Simulation summary

formula & symmetry & case & method & remark & result \\
\hline
cubic CdAgCr4Se8 & F-43m, No. 216 & - & PBEsol+DMFT & - & largest lasting moment of a d shell in the paramagnet 3.249 μB; largest instantaneous moment of a d shell 3.464 μB \\
hexagonal Al3Pd2PtZr3 & P-62m, No. 189 & - & PBEsol+DMFT & - & largest lasting moment of a d shell in the paramagnet 0.012 μB; largest instantaneous moment of a d shell 0.820 μB; mass enhancement of the quasiparticles 1.004 \\
B2 VRu & Pm-3m & - & PBEsol+DMFT & - & largest lasting moment of a d shell in the paramagnet 0.453 μB; largest instantaneous moment of a d shell 1.889 μB; mass enhancement of the quasiparticles 1.384 \\
tetragonal AlCd3Ni4 & I4/mmm, No. 139 & - & PBEsol+DMFT & - & largest lasting moment of a d shell in the paramagnet 0.080 μB; largest instantaneous moment of a d shell 0.912 μB; mass enhancement of the quasiparticles 1.340 \\
triclinic Mn2CuAs2O8 & P-1, No. 2 & - & PBEsol+DMFT & - & largest lasting moment of a d shell in the paramagnet 4.848 μB; largest instantaneous moment of a d shell 4.863 μB \\
rhombohedral MnTl2GeCl6 & R-3, No. 148 & - & PBEsol+DMFT & not the ground state & largest lasting moment of a d shell in the paramagnet 4.836 μB; largest instantaneous moment of a d shell 4.853 μB \\
monoclinic MnGeS4 & C2/m, No. 12 & 2D slab, thickness of 2 layers & PBEsol+DMFT & - & largest lasting moment of a d shell in the paramagnet 2.987 μB; largest instantaneous moment of a d shell 3.244 μB \\
monoclinic VSc2C2 & C2/c, No. 15 & - & PBEsol+DMFT & - & largest lasting moment of a d shell in the paramagnet 0.112 μB; largest instantaneous moment of a d shell 1.725 μB; mass enhancement of the quasiparticles 1.061 \\
cubic NbIn3S4 & I-43m, No. 217 & - & PBEsol+DMFT & - & largest lasting moment of a d shell in the paramagnet 0.000 μB; largest instantaneous moment of a d shell 1.661 μB \\
cubic AlRuCa2O6 & Fm-3m, No. 225 & - & PBEsol+DMFT & not the ground state & largest lasting moment of a d shell in the paramagnet 2.238 μB; largest instantaneous moment of a d shell 2.572 μB \\
tetragonal AlV3 & P4/mmm, No. 123 & - & PBEsol+DMFT & - & largest lasting moment of a d shell in the paramagnet 0.237 μB; largest instantaneous moment of a d shell 1.932 μB; mass enhancement of the quasiparticles 1.295 \\
tetragonal niobium monoxide & P4/nmm, No. 129 & constrained to the VO lattice & PBEsol+DMFT & - & largest lasting moment of a d shell in the paramagnet 0.078 μB; largest instantaneous moment of a d shell 1.518 μB; mass enhancement of the quasiparticles 1.086 \\
tetragonal ZnCu2Mn & P4/mmm, No. 123 & under biaxial strain of -1% in the (001) plane & PBEsol+DMFT & - & largest lasting moment of a d shell in the paramagnet 3.221 μB; largest instantaneous moment of a d shell 3.429 μB \\
rhombohedral IrFe6Si & R-3m, No. 166 & constrained to the Fe6IrGa lattice & PBEsol+DMFT & - & largest lasting moment of a d shell in the paramagnet 2.290 μB; largest instantaneous moment of a d shell 2.609 μB \\
monoclinic PtCoLa2O6 & P2_1/c, No. 14 & - & PBEsol+DMFT & - & largest lasting moment of a d shell in the paramagnet 2.783 μB; largest instantaneous moment of a d shell 2.830 μB \\
trigonal Pt2RuSc3 & P-3m1, No. 164 & (10-10) surface, film thickness 3.9 Å & PBEsol+DMFT & - & largest lasting moment of a d shell in the paramagnet 0.079 μB; largest instantaneous moment of a d shell 1.469 μB; mass enhancement of the quasiparticles 1.039 \\
tetragonal CoGdC & P4_2/mmc, No. 131 & - & PBEsol+DMFT & - & largest lasting moment of a d shell in the paramagnet 0.620 μB; largest instantaneous moment of a d shell 1.528 μB \\
trigonal chromium(III) iodide & P-31m, No. 162 & neutral vacancy on the I sublattice, supercell of 24 atoms & PBEsol+DMFT & - & largest lasting moment of a d shell in the paramagnet 3.802 μB; largest instantaneous moment of a d shell 3.937 μB \\
tetragonal Mn3P & I-4, No. 82 & ε_[001] = +1.6%, uniaxial & PBEsol+DMFT & - & largest lasting moment of a d shell in the paramagnet 0.710 μB; largest instantaneous moment of a d shell 2.167 μB; mass enhancement of the quasiparticles 1.779 \\
orthorhombic Sn2Rh & Cmce, No. 64 & ε_[100] = -2%, uniaxial & PBEsol+DMFT & - & largest lasting moment of a d shell in the paramagnet 0.000 μB; largest instantaneous moment of a d shell 1.129 μB; mass enhancement of the quasiparticles 1.050 \\
cubic FePb2H6 & Fm-3m, No. 225 & - & PBEsol+DMFT & - & largest lasting moment of a d shell in the paramagnet 0.010 μB; largest instantaneous moment of a d shell 1.452 μB \\
tetragonal NiIr8 & I4/mmm, No. 139 & at p = 10 GPa & PBEsol+DMFT & - & largest lasting moment of a d shell in the paramagnet 0.106 μB; largest instantaneous moment of a d shell 1.066 μB; mass enhancement of the quasiparticles 1.056 \\
Nb2Al & Fmmm & - & PBEsol+DMFT & - & largest lasting moment of a d shell in the paramagnet 0.038 μB; largest instantaneous moment of a d shell 1.732 μB; mass enhancement of the quasiparticles 1.102 \\
orthorhombic InCo6Fe5 & Immm, No. 71 & - & PBEsol+DMFT & - & largest lasting moment of a d shell in the paramagnet 2.443 μB; largest instantaneous moment of a d shell 2.688 μB \\